Within r2SCAN, ZrFe in Pm$\bar{3}$m is found to have an antiferromagnetic-to-paramagnetic transition temperature of 357 K, a mean-field ordering temperature of 507 K, an asymptotic Curie temperature of 428 K and a spin-wave velocity along the slowest direction of 38 km/s.